Simulation summary

We ran r2SCAN+rVV10 with HSE06 band edges on In on Al's site in In2AlSb3 in I-4m2 (in the growth that favours it most) and found that its formation energy with Fermi level at valence band top (charge 0) is -0.04 eV.
We ran r2SCAN+rVV10 with HSE06 band edges on Cr on W's site in 2H-WS2 in P63/mmc (in the growth that favours it most) and found that its formation energy with Fermi level at valence band top (charge 0) is 0.73 eV, its formation energy with Fermi level at valence band top (charge -1) is 1.90 eV and its formation energy with Fermi level at valence band top (charge -2) is 3.64 eV.
We ran r2SCAN+rVV10 with HSE06 band edges on In on Zn's site in ZnIn2TeSe3 in P1 (in the growth that favours it most) and found that its formation energy with Fermi level at valence band top (charge +1) is -0.89 eV, its formation energy with Fermi level at valence band top (charge 0) is 0.75 eV and its formation energy with Fermi level at valence band top (charge -1) is 2.72 eV.
When C replacing P (C_P) in AlZnPSe in R3m, #160 (in the growth that favours it most) is calculated with r2SCAN with HSE06 band edges, the formation energy with Fermi level at valence band top (charge 0) is 2.64 eV and the formation energy with Fermi level at valence band top (charge -1) is 2.73 eV.
When antisite Zr on the Ti sublattice (Zr_Ti) in TiZrBa2O6 in Fm-3m, #225 (in the growth that favours it most) is calculated with r2SCAN with HSE06 band edges, the formation energy with Fermi level at valence band top (charge 0) is 0.19 eV.
We ran r2SCAN with HSE06 band edges on Al on Ti's site in Al4TiO8 in C2/m (in the growth that favours it most) (remark: further charges may be stable) and found that its formation energy with Fermi level at valence band top (charge +1) is 1.28 eV and its formation energy with Fermi level at valence band top (charge -1) is 2.67 eV.
When a Si interstitial (Si_i) in sinoite (disilicon dinitride oxide) (in the growth that favours it most) is calculated with r2SCAN with HSE06 band edges, the formation energy with Fermi level at valence band top (charge -2) is 15.65 eV, the formation energy with Fermi level at valence band top (charge -3) is 22.59 eV and the formation energy with Fermi level at valence band top (charge -4) is 29.10 eV.
When a vacancy on the Ga sublattice (V_Ga) in 2H-gallium(II) sulfide (in the growth that favours it most) is calculated with r2SCAN+rVV10 with HSE06 band edges (remark: further charges may be stable), the formation energy with Fermi level at valence band top (charge +1) is 3.28 eV, the formation energy with Fermi level at valence band top (charge 0) is 2.86 eV, the formation energy with Fermi level at valence band top (charge -1) is 3.19 eV, the formation energy with Fermi level at valence band top (charge -2) is 5.67 eV and the formation energy with Fermi level at valence band top (charge -3) is 7.79 eV.
When antisite Sc on the Ta sublattice (Sc_Ta) in cubic double perovskite TaScBa2O6 (in the growth that favours it most) is calculated with r2SCAN with HSE06 band edges (remark: further charges may be stable), the formation energy with Fermi level at valence band top (charge 0) is 2.13 eV, the formation energy with Fermi level at valence band top (charge -1) is 2.46 eV and the formation energy with Fermi level at valence band top (charge -2) is 3.36 eV.
We ran r2SCAN with HSE06 band edges on a vacancy on the F sublattice (V_F) in L-Mg2NF (in the growth that favours it most) and found that its formation energy with Fermi level at valence band top (charge -1) is 3.64 eV.
We ran r2SCAN with HSE06 band edges on a vacancy on the La sublattice (V_La) in Bi2La4O9 in P1, #1 (site 1a at 0.05 0.68 0.36, in the growth that favours it most) (remark: further charges may be stable) and found that its formation energy with Fermi level at valence band top (charge 0) is 1.46 eV, its formation energy with Fermi level at valence band top (charge -1) is 2.90 eV and its formation energy with Fermi level at valence band top (charge -3) is 5.80 eV.
We ran r2SCAN+rVV10 with HSE06 band edges on a vacancy on the Mg sublattice (V_Mg) in MgGeTe2 in R-3m, #166 (in the growth that favours it most) (remark: Its formation energy is below zero at every Fermi level, so either the crystal takes up this defect in bulk, or a competing phase that would limit it isn't listed) and found that its formation energy with Fermi level at valence band top (charge 0) is -0.26 eV, its formation energy with Fermi level at valence band top (charge -1) is -0.26 eV and its formation energy with Fermi level at valence band top (charge -2) is -0.26 eV.
We ran r2SCAN+rVV10 with HSE06 band edges on O on Cl's site in LiNb6Cl19 in Pmma (site 4j at 0.05 0.5 0.34, in the growth that favours it most) and found that its formation energy with Fermi level at valence band top (charge +1) is 0.97 eV, its formation energy with Fermi level at valence band top (charge 0) is 1.23 eV and its formation energy with Fermi level at valence band top (charge -1) is 2.35 eV.
When a vacancy on the In sublattice (V_In) in Sn3In4O12 in P1, #1 (site 1a at 0 0 0, in the growth that favours it most) is calculated with r2SCAN with HSE06 band edges, the formation energy with Fermi level at valence band top (charge +2) is 2.25 eV, the formation energy with Fermi level at valence band top (charge +1) is 3.39 eV, the formation energy with Fermi level at valence band top (charge 0) is 5.09 eV and the formation energy with Fermi level at valence band top (charge -3) is 10.97 eV.
We ran r2SCAN with HSE06 band edges on Bi vacancy in Bi6Ti3TeO18 in P1 (site 1a at 0.28 0.48 0.61, in the growth that favours it most) and found that its formation energy with Fermi level at valence band top (charge +2) is 3.89 eV, its formation energy with Fermi level at valence band top (charge +1) is 3.70 eV, its formation energy with Fermi level at valence band top (charge 0) is 4.40 eV and its formation energy with Fermi level at valence band top (charge -3) is 7.41 eV.
When a vacancy on the Y sublattice (V_Y) in yttrium sesquiselenide in Fddd, #70 (site 16g at 0.12 0.12 0.38, in the growth that favours it most) is calculated with r2SCAN+rVV10 with HSE06 band edges (remark: further charges may be stable), the formation energy with Fermi level at valence band top (charge +1) is 2.50 eV, the formation energy with Fermi level at valence band top (charge -1) is 3.90 eV, the formation energy with Fermi level at valence band top (charge -2) is 4.65 eV and the formation energy with Fermi level at valence band top (charge -3) is 5.71 eV.